formula & symmetry & case & functional & remark & highest-frequency Γ mode without LO–TO splitting [cm-1] \\
\hline
tetragonal Co$_2$ZrSi$_2$ (cobalt zirconium silicide) & I4/mmm & at 5 GPa & DFT-PBEsol & without LO-TO splitting & 537 \\
trigonal KNa$_2$Nb$_3$O$_9$ (potassium sodium niobium oxide) & P3c1 & - & r2SCAN+rVV10 & without LO-TO splitting & 925 \\
orthorhombic TlC$_2$N$_3$ & Cmcm & - & r2SCAN+rVV10 & without LO-TO splitting & 2311 \\
L12 YPt$_3$ & - & - & DFT-PBEsol & without LO-TO splitting & 204 \\
W2RhAl5 & P4/mmm & - & PET-MAD-S 1.6 (machine-learned potential) & without LO-TO splitting & 371 \\
tetragonal Pt$_2$Si (platinum silicide) & I4/mmm & +1.5% biaxial strain in the (001) plane & DFT-PBEsol & without LO-TO splitting & 328 \\
SbAsO3 & Cc & - & r2SCAN+rVV10 & without LO-TO splitting & 767 \\
L10 NbIr & - & - & DFT-PBEsol & without LO-TO splitting & 209 \\
hexagonal Ag$_3$Cu$_3$Sn$_2$ intermetallic & P-6m2 & - & MACE-MPA-0 (machine-learned potential) & without LO-TO splitting & 163 \\
trigonal Al$_2$PAs & P3m1 & +2.4% biaxial strain in the (11-20) plane & DFT-PBEsol & without LO-TO splitting & 397 \\
RuSe2 & Pa-3 & at 4.5 GPa & PET-OMAD-S (machine-learned potential) & without LO-TO splitting & 287 \\
TiMoRe2 & Fm-3m & -1% biaxial strain in the (110) plane & DFT-PBE & without LO-TO splitting & 286 \\